Crystal  Space group  Theory  Result
YTiGe  I4/mmm  r2SCAN  volume of the conventional unit cell 254.1 Å³; number of atoms in the cell 12; volume per atom 21.17 Å³
CaW7Ir2  P4/mmm  PBE  volume of the conventional unit cell (Z = 1) 171.2 Å³
rhombohedral W2O3(BO3)2  R-3c  r2SCAN  volume of the conventional unit cell (hexagonal axes, Z = 6) 936.0 Å³; volume per atom 12.00 Å³
monoclinic barium strontium cadmium telluride BaSr2CdTe4  P2/m  r2SCAN  volume of the conventional unit cell 298.2 Å³; number of formula units Z 1
monoclinic silver copper platinum oxide Ag5CuPt2O8  C2/m  r2SCANh  volume of the conventional unit cell 428.5 Å³; number of formula units Z 2
trigonal Nb2TeSe3  P3m1  r2SCAN+D3(BJ)  volume of the conventional unit cell 138.3 Å³; number of formula units Z 1
rock-salt AlAs  Fm-3m  PBE  volume of the conventional unit cell (Z = 4) 149.3 Å³
orthorhombic magnesium lead tin telluride Mg2PbSnTe4  Pmm2  LDA  volume of the conventional unit cell (8 atoms) 228.6 Å³
monoclinic potassium calcium hafnium selenide K2CaHfSe4  P2/m  r2SCAN+rVV10  volume of the conventional unit cell 218.2 Å³; number of formula units Z 1; volume per atom 27.28 Å³
rhombohedral Ba10N5ClBr4  R-3m  PET-OMAD-S (machine-learned potential)  volume of the conventional unit cell (hexagonal axes, 60 atoms) 1690 Å³; volume per atom 28.16 Å³
monoclinic Ni-Al compound NiAl2  C2/m  PET-OMat-S (machine-learned potential)  volume of the conventional unit cell (12 atoms) 161.5 Å³
orthorhombic strontium calcium magnesium phosphide SrCaMgP2  Cmc21  r2SCAN  volume of the conventional unit cell (20 atoms) 498.9 Å³
tetragonal Pt-Hg compound PtHg2  P4/mmm  r2SCAN  volume of the conventional unit cell (3 atoms) 67.70 Å³
cubic BaSrZrSnO6  F-43m  PBE  volume of the conventional unit cell (40 atoms) 577.7 Å³
Sc3Ni7Zn2  R-3m  r2SCAN  volume of the conventional unit cell (hexagonal axes) 483.1 Å³; number of atoms in the cell 36
VO2  Fm-3m  PBEsol  volume of the conventional unit cell 103.6 Å³; number of atoms in the cell 12